Calculated properties

Within DFT-r2SCAN, trigonal Nb6Ga3N2 (space group P-31m) is found to have a mass density of 7.96 g/cm³, an E_compound − E_competing phases of 186 meV per atom, a cohesive energy per atom of 5.75 eV per atom and a density of states at the Fermi level of 0.45 per eV per atom. cubic Ge4Re3Te3 (space group Im-3m) was studied in r2SCAN+rVV10, where its E_form equals 0.10 eV per atom. Within MACE-MPA-0 (machine-learned potential), AgZn5 (space group P-62m) is found to have a G_Hill of 21.90 GPa, an E_VRH of 59.64 GPa, an elastic stiffness constant C11 of 101.2 GPa, an elastic stiffness constant C12 of 54.60 GPa, an elastic stiffness constant C13 of 62.08 GPa and an elastic stiffness constant C33 of 85.98 GPa. Within DFT-r2SCAN, monoclinic Sc6GeC2S3 (space group C2/m) is found to have an atomic volume of 16.7 A^3/atom. hexagonal YAu4Sn (space group P6/mmm) was studied in DFT-PBEsol (remark: without LO-TO splitting), where its highest Γ-point phonon frequency equals 193 cm-1. Within HSE06 with spin–orbit coupling, BaCuAs (space group P63/mmc) is found to have a largest eigenvalue of the hole effective mass tensor of 0.77 m0, a valence band DOS mass of 0.23 m0 and a valence band effective density of states N_v at 300 K of 2.7e+18 cm^-3. Within r2SCAN with spin–orbit coupling, hexagonal TmAuGe (space group P6_3mc) (remark: The undoped crystal's own electrons and holes change the coefficient by 10 μV/K or more up to 10²⁰ per cm³ at 300 K, up to 10²⁰ at 600 K and up to 10²⁰ at 900 K, and the second set's often at heavier doping and lower temperature too. Those values, of which some even have their sign reversed, hang on the overlap, and on giving electrons and holes the same relaxation time. r2SCAN can close a real gap) is found to have an intrinsic Seebeck coefficient at 300 K with DOS scattering of 104 μV K⁻¹, an intrinsic Seebeck coefficient at 600 K with DOS scattering of 57 μV K⁻¹ and an intrinsic Seebeck coefficient at 900 K with DOS scattering of 40 μV K⁻¹. Within DFT-r2SCAN, Cr2CoB2 (space group Cmmm) is found to have an E_form of -0.30 eV per atom. La vacancy in La2MgZnTe5 (space group Cmc21) (site 4a at 0 0.11 0) was studied in DFT-HSE06 (remark: further charges may be stable), where its (-/3-) level relative to the valence band maximum equals 0.57 eV and its (-/3-) level's depth below the conduction band minimum equals 0.81 eV. Within DFT-PBEsol, GaAl2P3 (space group P3m1) (-0.8% uniaxial strain along [0001]) is found to have an E(ε) − E(0) of 0.641 meV per atom and a uniaxial stress σ (positive in tension) of -1.205 GPa. Within DFT-r2SCAN, hexagonal Ni6Sn2Si (space group P-62m) is found to have a partial DOS of Ni 3d states at E_F per eV and Ni atom of 0.25, a partial DOS of Sn 5s states at E_F per eV and Sn atom of 0.039, a partial DOS of Sn 5p states at E_F per eV and Sn atom of 0.19 and a partial DOS of Si 3p states at E_F per eV and Si atom of 0.15. orthorhombic Ba2ZnThTe5 (space group Cmc2_1) was studied in r2SCAN+rVV10, where its occupied Th 5f band centre relative to the VBM equals -1.25 eV, its Te 5s orbital occupancy per atom equals 1.8, its occupied Te 5s band centre relative to the VBM equals -10.26 eV, its Te 5p orbital occupancy per atom equals 4.9 and its occupied Te 5p band centre relative to the VBM equals -1.79 eV. Within DFT-r2SCAN, hexagonal Y4InSnN2 (space group P-6m2) is found to have a partial DOS of Y 4d states at E_F per eV and Y atom of 0.66, a partial DOS of In 5s states at E_F per eV and In atom of 0.036, a partial DOS of In 5p states at E_F per eV and In atom of 0.37, a partial DOS of Sn 5s states at E_F per eV and Sn atom of 0.015, a partial DOS of Sn 5p states at E_F per eV and Sn atom of 0.19 and a partial DOS of N 2p states at E_F per eV and N atom of 0.034. Within DD-RSH-CAM, calcite-type ScBO3 (space group R-3c) is found to have a calculated DD-RSH-CAM minimum direct gap minus fundamental gap of 0.03 eV. trigonal CuZnP (space group P3m1) was studied in DFT-r2SCAN, where its ε_2^inter(0.5 eV) equals 14, its ε_2^inter(0.75 eV) equals 1.4, its ε_2^inter(1 eV) equals 0.37, its ε_2^inter(1.25 eV) equals 1.6, its ε_2^inter(1.5 eV) equals 5.6 and its ε_2^inter(2 eV) equals 14. cubic Y3SnN (space group Pm-3m) was studied in DFT-PBEsol (remark: doubtful: two programs disagree under PBEsol), where its atomic volume equals 21.3 A^3/atom. Within r2SCAN+rVV10, monoclinic MnAsSe4 (space group C2/m) (temperature: 600 K) (remark: metallic, and in good metals electrons carry most of the heat; the lattice part leaves out scattering by electrons, so may be too high) is found to have a κ_lat (a axis) of 0.88 W/(m K), a lattice thermal conductivity along [010] of 6.4 W/(m K) and a lattice thermal conductivity along the c axis of 6.6 W/(m K). hexagonal lithium borocarbide (space group P6_3/mmc) was studied in DFT-r2SCAN, where its E_form equals -0.45 eV per atom. Within DFT-r2SCAN, monoclinic Sc8CuSe3 (space group Pm) is found to have a partial DOS of Sc 3d states at E_F per eV and Sc atom of 1.01, a partial DOS of Cu 3d states at E_F per eV and Cu atom of 0.13 and a partial DOS of Se 4p states at E_F per eV and Se atom of 0.040. monoclinic Sr3CoFe2O9 (space group C2/m) was studied in r2SCAN+U, where its μ_0M equals 0.75 T and its spin polarization P at the Fermi energy equals 99 %. Ba5Pb3O8 (space group I4mm) was studied in r2SCAN+D3(BJ) (remark: doubtful: the cell and its end members may not have kept one structure), where its mixing energy relative to PbO and BaO in the P4/nmm structure equals -12.66 meV per atom. Within r2SCAN+rVV10 with dielectric-dependent hybrid r2SCAN band edges, ZnGeP2(110) covered by AgAlS2(110) (remark: not checked against measurements) is found to have a valence band offset (AgAlS2 relative to ZnGeP2) of -1.49 eV and a conduction band offset (AgAlS2 relative to ZnGeP2) of 0.44 eV. Within DFT-PBEsol, SrCoSi (space group P4/nmm) is found to have an elastic shear modulus of 31 GPa and a Young's modulus E of 73 GPa. tetragonal potassium orthotungstate (space group I4/mmm) was studied in DFT-r2SCAN, where its mass density equals 5.24 g/cm³, its E_compound − E_competing phases equals 97 meV per atom and its cohesive energy per atom equals 5.28 eV per atom. When K2WO4 (monoclinic, C2/m) is measured, the density is 4.208 g/cm³.